Calculated properties

B1 Ta1 W2 in Cmcm
functional: r2SCAN
mass per unit volume: 16.79 g/cm³
formation energy ΔEcp relative to the most competing phases: 134 meV per atom
atomization energy per atom: 7.84 eV/atom
Fermi-level density of states: 0.39 per eV per atom